cubic O3PbW [No. 221] by r2SCAN+rVV10 → volume of the conventional unit cell 63.51 Å³, number of atoms in the cell 5, volume per atom 12.70 Å³
monoclinic GeO4Si3Sr12 [No. 6] by PBEsol → unit cell volume 499.0 Å³, number of formula units Z 1, volume per atom 24.95 Å³
shandite-type Ni3Pb2Se2 by PBE → unit-cell volume (hexagonal axes, 21 atoms) 417.4 Å³
tetragonal CrNiPt2 [No. 119] by PBEsol → unit-cell volume (8 atoms) 105.6 Å³
hexagonal Al4GaGePt2 [No. 187] by r2SCAN+SOC → volume of the conventional unit cell 131.1 Å³, number of formula units Z 1
Ca(OH)Br [P3m1] by rev-vdW-DF2 → cell volume (Z = 1) 69.16 Å³
Mg3Pd4Ga2 [P-3m1] by SOGGA → cell volume 135.8 Å³, number of atoms in the cell 9
trigonal Al6Pd2Pt [No. 164] by r2SCAN → unit cell volume (9 atoms) 154.2 Å³
monoclinic In2NaNi2 [No. 12] by PET-OMat-S (machine-learned potential) → volume of the conventional unit cell (10 atoms) 203.4 Å³
cubic Rh7Ru [No. 225] by r2SCAN → unit cell volume (32 atoms) 438.1 Å³
tetragonal Mg2YZn2 [No. 139] by r2SCAN → volume of the conventional unit cell (Z = 2) 209.4 Å³
rhombohedral AsCaLaS [No. 160] by HSE06 → conventional cell volume (hexagonal axes, 12 atoms) 322.0 Å³
trigonal ordered Ge0.25Si0.75O2 [No. 143] by LDA → unit cell volume 192.0 Å³, number of atoms in the cell 12, volume per atom 16.00 Å³
tetragonal Al2S4Sn [No. 79] by r2SCAN → unit-cell volume 330.1 Å³, number of formula units Z 2
monoclinic Eu3O10Os2 [No. 12] by r2SCAN → unit-cell volume 374.7 Å³, number of formula units Z 2
trigonal BaCu2MgP2 [No. 164] by HSE06 → unit cell volume (Z = 1) 113.0 Å³